compound	space group	method	unit cell volume (Z = 2) [Å³]
Gd2ZnSb4	I-4m2	DFT-r2SCAN	376.3